Calculated properties

When BeCu₂GeTe₄ (space group I-4) is calculated with r2SCAN+rVV10 and r2SCAN, the 16 component of the elastic stiffness tensor in Voigt notation is 0.1 GPa.

We ran DFT-r2SCAN on SrCaAg2F6 (space group P21/c) and found that its Ag 4d orbital occupancy per atom is 9.9, its occupied Ag 4d band center relative to the valence band maximum is -0.82 eV, its F 2p orbital occupancy per atom is 5.8 and its occupied F 2p band center relative to the valence band maximum is -3.29 eV.